Computed values

SevenNet-0+D3(BJ) (machine-learned potential) predicts that Ga1 In1 S2 in No. 160 has a volume of the unit cell (hexagonal axes) of 282.7 Å³, a number of atoms in the cell of 12 and a volume per atom of 23.56 Å³.

r2SCAN meta-GGA predicts that ZnS (zinc sulfide) in No. 194 has a unit-cell volume of 65.65 Å³ and a number of atoms in the cell of 4.